Computed values

magnesium copper phosphide MgCu4P2 [P42/mnm], wavelength: 633, thickness: 10 / r2SCAN meta-GGA / least plasma energy over polarisations 2.64 eV / ratio of the second-greatest to the greatest of the three principal plasma energies 0.66 / reflectance at 633 nm 42 % / plasmonic quality −ε1/ε2 at 633 nm 0.00 / lightness L* 75 / redness a* -4
lithium scandium oxide LiSc3O4 [I4/mmm] / r2SCAN meta-GGA / least plasma energy over polarisations 3.74 eV / ratio of the second-greatest to the greatest of the three principal plasma energies 1 / share of sunlight that a flat surface absorbs 27 % / transmittance of daylight through a film 20 nm thick 54 %
NaSc2ZrO2N2 [R-3m] / r2SCAN+rVV10 / least plasma energy over polarisations 0.31 eV / ratio of the second-greatest to the greatest of the three principal plasma energies 1 / share of sunlight that a flat surface absorbs 55 % / transmittance of daylight through a film 10 nm thick 53 % / plasmonic quality −ε1/ε2 at 633 nm 0.00 / reflectance at 633 nm 31 %
LiAgCuAlSe4 [I-4] / r2SCAN+rVV10 / least plasma energy over polarisations 1.87 eV / ratio of the second-greatest to the greatest of the three principal plasma energies 1 / share of sunlight that a flat surface absorbs 60 % / transmittance of daylight through a film 10 nm thick 87 % / plasmonic quality −ε1/ε2 at 1064 nm 1.38 / reflectance at 1064 nm 72 %
Cu4Se3S [P3m1] / r2SCAN+rVV10 / least plasma energy over polarisations 3.51 eV / ratio of the second-greatest to the greatest of the three principal plasma energies 1 / share of sunlight that a flat surface absorbs 39 % / transmittance of daylight through a film 10 nm thick 81 % / plasmonic quality −ε1/ε2 at 1064 nm 1.00 / reflectance at 1064 nm 76 %
MgCuSn [F-43m] / r2SCAN meta-GGA / least plasma energy over polarisations 7.16 eV / ratio of the second-greatest to the greatest of the three principal plasma energies 1 / share of sunlight that a flat surface absorbs 31 % / transmittance of daylight through a film 10 nm thick 72 % / plasmonic quality −ε1/ε2 at 633 nm 1.50 / reflectance at 633 nm 60 %